Calculated properties

Q: What does r2SCAN give for monoclinic Ba$_{3}$Au$_{4}$Zn$_{2}$ in #12?
A: The heat of formation is -0.68 eV/atom.

Q: What does PBEsol give for orthorhombic Sc$_{5}$Bi$_{4}$Se in #71?
A: The heat of formation is -0.90 eV/atom.

Task: estimate the r2SCAN result for monoclinic Na$_{2}$Cu$_{2}$PoO$_{6}$ in #12.
Answer: heat of formation -1.09 eV/atom

Task: estimate the WC result for LiAl2BiO6 in R3.
Answer: heat of formation -2.11 eV/atom

Task: estimate the r2SCAN+D3(BJ)-ATM result for monoclinic Sr$_{3}$WO$_{6}$ in #12 (remark: doubtful: it includes the strain energy of another functional's geometry).
Answer: heat of formation -3.01 eV/atom

Q: What does r2SCAN+rVV10 give for Cs2LiAcCl6 in Fm-3m?
A: The heat of formation is -2.52 eV/atom.

Q: What does HSE06 give for monoclinic Al$_{2}$In$_{2}$NP$_{2}$As in #6 (remark: doubtful: it includes the strain energy of another functional's geometry)?
A: The heat of formation is -0.47 eV/atom.

Q: What does MACE-MPA-0 (machine-learned potential) give for rhombohedral Nb$_{5}$W$_{3}$ in #155?
A: The heat of formation is 0.14 eV/atom.

Task: estimate the rev-vdW-DF2 result for tetragonal Cs$_{5}$P$_{5}$Se$_{12}$ in #81.
Answer: heat of formation -0.62 eV/atom

Q: What does SevenNet-l3i5 (machine-learned potential) give for tetragonal Co$_{4}$Rh in #87?
A: The heat of formation is 0.03 eV/atom.

Q: What does r2SCAN+U give for trigonal KMgNpCl$_{6}$ in #163?
A: The heat of formation is -2.28 eV/atom.

Task: estimate the PBEsol result for tetragonal Co$_{4}$NiSi$_{5}$ in #83.
Answer: heat of formation -0.50 eV/atom

Task: estimate the r2SCAN+rVV10 result for monoclinic NiSnSb$_{2}$S$_{6}$ in #4.
Answer: heat of formation -0.41 eV/atom

Task: estimate the HSE06 result for trigonal MoNb$_{2}$Se$_{3}$Te$_{3}$ in #156 (remark: doubtful: it includes the strain energy of another functional's geometry).
Answer: heat of formation -0.58 eV/atom

Task: estimate the r2SCAN result for tetragonal SrMg$_{6}$Sn$_{2}$ in #123.
Answer: heat of formation -0.26 eV/atom

Q: What does r2SCAN give for rhombohedral ScTi$_{2}$Mn$_{9}$ in #166?
A: The heat of formation is -0.03 eV/atom.

Task: estimate the PET-OMAD-S (machine-learned potential) result for rhombohedral Pb$_{3}$SnS$_{3}$Se in #160.
Answer: heat of formation -0.52 eV/atom

Q: What does r2SCAN+U+rVV10 give for monoclinic BiCoMn$_{2}$O$_{6}$ in #14?
A: The heat of formation is -1.67 eV/atom.

Task: estimate the RPA@PBEsol result for Ru2Si in Fm-3m (remark: doubtful: it includes the strain energy of another functional's geometry).
Answer: heat of formation -0.02 eV/atom

Task: estimate the r2SCAN+rVV10 result for monoclinic BaSiO$_{3}$ in #14.
Answer: heat of formation -3.27 eV/atom
Experiment gives BaSiO3 (P212121) a formation enthalpy of -1597 kJ/mol (298 K).

Q: What does r2SCAN give for monoclinic Ba$_{15}$CdO$_{4}$F$_{24}$ in #8?
A: The heat of formation is -3.79 eV/atom.

Q: What does r2SCAN+rVV10 give for K2SeO4 in P21/c?
A: The heat of formation is -1.29 eV/atom.
Experimentally, K2SeO4 (Pnma) has a formation enthalpy of -1110 kJ/mol (298 K).

Task: estimate the r2SCAN result for tetragonal FeNi$_{4}$ in #87.
Answer: heat of formation -0.06 eV/atom

Task: estimate the r2SCAN result for rhombohedral Ti$_{8}$W$_{56}$Ga in #160 (non-spin-polarized).
Answer: heat of formation 0.06 eV/atom